| crystal | space group | case | functional | remark | result |
|---|---|---|---|---|---|
| W3Pt11 | Amm2 | - | r²SCAN | - | average Bader volume per W atom 12.5 Å^3; average Bader volume per Pt atom 16.0 Å^3 |
| BiGaSe3 | P21/m | - | r2SCAN+rVV10 | - | average Bader charge of Bi 1.14 e; average Bader charge of Ga 1.07 e; average Bader charge of Se -0.74 e |
| La3ZrSb5 | P6_3/mcm, #193 | - | r2SCAN+rVV10 | - | DOS(E_F) (with SOC) 0.33 per eV per atom |
| Nd2(C2O4)(HPO3)2·4H2O | P-1, #2 | - | r²SCAN | - | electron effective mass for density of states calculations 15 m₀; electron effective density of states (Nc) at 300 K 1.5e+21 cm⁻³; splitting between the lowest and second-lowest conduction bands 2.09 eV; valence-band hole effective mass 18 m₀; hole density-of-states effective mass 17 m₀; effective valence band density of states (300 K) 1.8e+21 cm⁻³ |
| CsMgCl3·6H2O | C2/c, #15 | (001) facet, terminated by half a layer of CsCl2 over H, from the bulk band edges | r²SCAN | - | surface electron affinity χ 1.37 eV |
| CaHfS3 | Pnma | - | r²SCAN | - | highest polar LO phonon frequency 387 cm⁻¹ |
| CsMgH3 | R-3m, #166 | Mg-site vacancy, 6c site (0, 0, 0.38), in equilibrium with the host's decomposition products | r2SCAN with HSE06 band edges | - | formation energy at the VBM for charge state +2 -1.38 eV; formation energy at the VBM for charge state +1 1.23 eV; formation energy at the VBM for charge state 0 2.08 eV; formation energy at the VBM for charge state -2 7.55 eV |
| BaZnBiH | P3m1, #156 | - | PBEsol | - | conduction-band effective mass 0.04 m₀ |
| TiCu2Al | P6_3/mmc, #194 | substitutional Fe impurity at the Cu site, 1 of 16 replaced | HSE06 | - | substitution energy E_sub 0.82 eV |
| Pd3As2S8 | P-3m1, #164 | - | r2SCAN+rVV10 | - | hole effective mass in the ab plane 1.7 m₀; m*_h,∥c 1.5 m₀ |
| Rb2NaWF6 | Fm-3m | - | r2SCAN+U | - | average Bader charge of Rb 0.91 e; average Bader charge of Na 0.91 e; average Bader charge of W 2.18 e; average Bader charge of F -0.82 e |
| magnesium aluminate (110)/zinc gallate (110) interface | - | - | r2SCAN+rVV10 with HSE06 band edges | - | ΔE_v (MgAl2O4 relative to ZnGa2O4) -0.301 eV; ΔE_c (MgAl2O4 relative to ZnGa2O4) 2.55 eV |
| BiCuPdSe3 | P212121 | - | r²SCAN | - | convex hull distance ΔE_hull 0.0 meV atom⁻¹; energy of cohesion 3.35 eV per atom; mass per unit volume 7.38 g/cc; DFT+SOC formation energy -0.337 eV per atom |
| Co2Pd2Pt5 | P-1 | - | r²SCAN | - | magnetic moment per atom 0.76 μ_B/atom |
| MgVP2O7 | P-1, #2 | - | r2SCAN+U | - | vanadium site moment 2.22 Bohr magnetons |
| AmGe2VO7 | C2, #5 | - | r2SCAN+U | - | computed energy band gap 0.51 eV |
| Ag3TeS3Cl | R3m, #160 | - | r2SCAN+rVV10 | - | convex hull distance ΔE_hull 2 meV atom⁻¹; energy of cohesion 3.05 eV per atom; mass per unit volume 4.93 g/cc; DFT+SOC formation energy -0.224 eV per atom |
| ZrRhPt | P63/mmc | - | r²SCAN | - | principal component of the electric field gradient at the zirconium site 4.97 ×10²¹ V/m²; asymmetry parameter of the electric field gradient at Zr 0.00; Zr quadrupolar coupling constant C_Q (absolute value) 21.1 MHz; Zr NQR frequency ν_NQR (highest line) 6.34 MHz; principal component of the electric field gradient at the rhodium site 9.25 ×10²¹ V/m²; asymmetry parameter of the electric field gradient at Rh 0.00 |
| La3SnO | Imm2, #44 | - | r2SCAN+rVV10 | - | DOS(E_F) 0.82 per eV per atom |
| TiIrPdGa | I-4m2 | - | r²SCAN | - | ΔE_f -0.79 eV per atom |
| CdSn2Se2Te | P3m1, #156 | (0001)-plane biaxial strain: -1.5% | r²SCAN | - | lowest zone-centre optic mode frequency (negative when imaginary) 47.12 cm⁻¹ |
| amorphous Zr0.6Ta0.23Ge0.17O2.115 | - | - | r2SCAN+rVV10 | a learned potential made the glass | minimum thermal conductivity κ_min at 300 K from the Cahill model 0.96 W m-1 K-1; Cahill-Pohl minimum thermal conductivity at high temperature 1.1 W m-1 K-1; longitudinal wave velocity 5.15 km s⁻¹; v_T 2.75 km s⁻¹ |
| Pt2Si3 | Pnma | - | r²SCAN | - | stiffness coefficient c44 66.5 GPa; stiffness coefficient c55 112 GPa; stiffness coefficient c66 112 GPa |
| rock-salt SrTe | Fm-3m | - | r2SCAN+rVV10 | - | magnetic moment per atom 0.00 μ_B/atom |
| AgGeP | R3m | on the lattice of AgSiP | PBEsol | - | lowest zone-centre optic mode frequency (negative when imaginary) 53.92 cm⁻¹ |
| Ni3In7 | Im-3m, #229 | - | Boltzmann equation in r2SCAN | without scattering by electrons; metallic, and in good metals electrons carry most of the heat; the lattice part leaves out scattering by electrons, so may be too high | ratio of largest to smallest principal lattice thermal conductivity at 300 K from the phonon Boltzmann equation at the r²SCAN level 1.00; κ_lat along the lowest-conductivity axis (T = 300 K, BTE, r²SCAN) 1.75 W m-1 K-1; r²SCAN-calculated mean κ_ph at 300 K 1.8 W m-1 K-1 |
| Ni3Rh3S8 | R-3m, #166 | dilute-limit Ir incorporation | r²SCAN | it replaces Rh | dissolution energy at saturation 0.02 eV; volume change of the host lattice 0.8 Å³ per solute atom |
| NaLi2BiBr6 | R-3, #148 | (0001)-plane biaxial strain: +0.75% | HSE06 | - | computed energy band gap 4.21 eV |
| amorphous Zn0.55In0.16Sn0.15Si0.14O1.37 | - | - | r2SCAN+rVV10 | a learned potential made the glass | mass density ρ_m 5.551 g/cc; Young's modulus 101.501 GPa; average cation coordination 4.733; mean nearest-neighbour bond distance 1.996 Å; formation energy relative to the pure elements -1.888 eV per atom |
| LaAuZn11 | C2/m, #12 | - | r²SCAN | - | σ_abs/V for a small spherical nanoparticle in water at λ = 400–700 nm 11 μm²/μm³; σ_abs/V for a small spherical nanoparticle in water at λ = 700–1350 nm 3.3 μm²/μm³ |
| InSbSSe2 | P3m1 | sheet, 1 layer | r2SCAN+D3(BJ) | - | cleavage energy E_cl 0.33 J/m^2 |
| Ca2Au2In3 | C2/m, #12 | - | r²SCAN | - | ε_1 at 633 nm -12; absorptive part ε_2 of the complex permittivity for 633 nm light 15 |